Computed values

| formula | symmetry | system | method | volume per atom [Å^3/atom] |
|---|---|---|---|---|
| orthorhombic SrCaMg4Ga2Sn2 | Amm2, orthorhombic | - | r2SCAN meta-GGA | 25 |
| tetragonal AgZnAsO4 | I-4, tetragonal | - | r2SCAN meta-GGA | 15 |
| monoclinic cobalt palladium nickel silicide (CoPdNi2Si4) | Pm, monoclinic | -1.5% (001) biaxial strain | MS-B86bl | 12 |
| YZn3P3 | P63/mmc | - | SevenNet-0 (machine-learned potential) | 20 |
| hexagonal hafnium vanadium nitride (Hf3VN4) | P-6m2, hexagonal | - | HSE12s | 11 |
| monoclinic scandium tantalum niobium carbide (ScTa2NbC4) | P2/m, monoclinic | - | r2SCAN meta-GGA | 11 |
| Cu2SiSe3 | Cc | - | HSE06 hybrid DFT | 21 |
| rhombohedral yttrium platinum telluride (Y2PtTe) | R-3m, rhombohedral | - | SevenNet-0 (machine-learned potential) | 28 |